DFT results

With r²SCAN, we obtain for a dilute Au solute in NbCoAs (Pnma) (remark: it replaces As; with a chemical potential of -1.25 eV for the replaced atom) an enthalpy of solution from the pure element of 1.10 eV.

Calculations on niobium dissolved at low concentration in orthorhombic O3RuSr with r²SCAN (remark: it replaces Ru; with a chemical potential of -1.27 eV for the replaced atom) yield an enthalpy of solution from the pure element of -7.77 eV.

With r²SCAN, we obtain for indium dissolved at low concentration in orthorhombic CMo2 (remark: it replaces Mo; with a chemical potential of -0.08 eV for the replaced atom) an enthalpy of solution from the pure element of 2.51 eV.

With r²SCAN, we obtain for a dilute Al solute in B2 FeCo (Pm-3m) (remark: it replaces Fe; with a chemical potential of -0.43 eV for the replaced atom) an enthalpy of solution from the pure element of -1.13 eV.

With r²SCAN, we obtain for rhodium dissolved at low concentration in Mo (remark: it replaces Mo) an enthalpy of solution from the pure element of 0.60 eV, a heat of solution ΔH_sol at the solubility limit of 0.99 eV, a volume difference relative to the pure host of -1.7 Å³ per solute atom and a strongest solute–vacancy binding energy among neighboring sites of 0.50 eV.

Calculations on a dilute Al solute in Zr3Ti2Ga3 (P63/mcm) with r²SCAN (remark: it replaces Ga; with a chemical potential of -1.44 eV for the replaced atom) yield an enthalpy of solution from the pure element of -0.94 eV.

With r²SCAN, we obtain for a dilute Mn solute in chalcopyrite CuInSe2 (I-42d) (remark: it replaces In; with a chemical potential of -1.78 eV for the replaced atom) an enthalpy of solution from the pure element of -1.85 eV.

Calculations on indium dissolved at low concentration in Pt with r²SCAN (remark: it replaces Pt) yield an enthalpy of solution from the pure element of -1.60 eV, a heat of solution ΔH_sol at the solubility limit of 0.13 eV, a volume difference relative to the pure host of 3.4 Å³ per solute atom and a strongest solute–vacancy binding energy among neighboring sites of 0.08 eV.

With r²SCAN, we obtain for silicon dissolved at low concentration in NiAs-type RhTe (remark: it replaces Te; with a chemical potential of -0.73 eV for the replaced atom) an enthalpy of solution from the pure element of -1.47 eV.